Calculated properties

Co$_{5}$CuAl$_{6}$ [Cmmm] | r2SCAN meta-GGA | near-Fermi-level density of states (DOS, window half-width ≈ 0.4 eV): 0.355 states/eV per atom | spin polarisation near the Fermi level: 33.83 % | highest spin moment of any atom: 0.875 Bohr magnetons
CaPt$_{4}$Ge$_{2}$ [P4$_{2}$/mnm], neutral Ge self-interstitial, cell size N$_{atoms}$ = 28 | HISS | near-Fermi-level density of states (DOS, window half-width ≈ 0.4 eV): 0.286 states/eV per atom
Y$_{9}$Al$_{3}$SO$_{2}$ [P-3m1], under uniaxial strain of +1.5% in the [0001] direction, other dimensions fixed | HSE06 hybrid DFT | near-Fermi-level density of states (DOS, window half-width ≈ 0.4 eV): 0.574 states/eV per atom
Co$_{4}$NiPd$_{3}$Si$_{4}$ [I-42m], using the Pt$_{4}$NiPd$_{3}$Si$_{4}$ cell parameters | HSE06 hybrid DFT | near-Fermi-level density of states (DOS, window half-width ≈ 0.4 eV): 0.223 states/eV per atom | spin polarisation near the Fermi level: 35.34 % | highest spin moment of any atom: 1.794 Bohr magnetons
NiAgCu$_{2}$In$_{2}$ [P3m1], substitutional Au on the Ag site, 1 in every 6 substituted | SCAN+rVV10 | near-Fermi-level density of states (DOS, window half-width ≈ 0.4 eV): 0.331 states/eV per atom
CrRu8 [I4/mmm] | AM05 | near-Fermi-level density of states (DOS, window half-width ≈ 0.4 eV): 1.151 states/eV per atom
Ta$_{3}$Nb$_{2}$Fe [Cmmm], ferromagnetically ordered | HSE06 hybrid DFT | near-Fermi-level density of states (DOS, window half-width ≈ 0.4 eV): 0.927 states/eV per atom | spin polarisation near the Fermi level: 2.68 % | highest spin moment of any atom: 2.812 Bohr magnetons
Cu2GeSe3 [P31m], neutral Se vacancy (next to 2 Cu and 2 Ge), 36-atom cell | r²SCAN-L | near-Fermi-level density of states (DOS, window half-width ≈ 0.4 eV): 0.370 states/eV per atom
Sr$_{2}$Ir$_{4}$SnSb$_{3}$ [C222], substitutional Ge on the Sb site (5-fold site), 1 in every 9 substituted | DFT (PBEsol) | near-Fermi-level density of states (DOS, window half-width ≈ 0.4 eV): 0.535 states/eV per atom
α′-Ag$_{3}$In [Pm-3m], substitutional Si on the In site, 1 in every 8 substituted | HSE06 hybrid DFT (remark: doubtful) | near-Fermi-level density of states (DOS, window half-width ≈ 0.4 eV): 0.288 states/eV per atom
Ti$_{10}$PdSb$_{5}$ [C2] | HSE06 hybrid DFT | near-Fermi-level density of states (DOS, window half-width ≈ 0.4 eV): 0.539 states/eV per atom
W$_{3}$VS$_{5}$Se$_{3}$ [Pm], neutral Se vacancy (site 1 of 3), cell size N$_{atoms}$ = 24 | HSE06 hybrid DFT | near-Fermi-level density of states (DOS, window half-width ≈ 0.4 eV): 0.213 states/eV per atom
Pb$_{2}$Be$_{4}$S$_{3}$Se$_{3}$ [P3m1] | PBEsol+D3(BJ) | near-Fermi-level density of states (DOS, window half-width ≈ 0.4 eV): 0.218 states/eV per atom
half-Heusler MgNiSb [F-43m], In substituting for Mg, 1 in 8 | r2SCAN meta-GGA | near-Fermi-level density of states (DOS, window half-width ≈ 0.4 eV): 0.431 states/eV per atom
TiVGe [Pnma] | DFT (PBEsol) | near-Fermi-level density of states (DOS, window half-width ≈ 0.4 eV): 0.665 states/eV per atom
Cu3Al4 [R-3m], Sn substituting for Al (next to 6 Al and 6 Cu), 25% Sn | DFT (PBEsol) | near-Fermi-level density of states (DOS, window half-width ≈ 0.4 eV): 0.323 states/eV per atom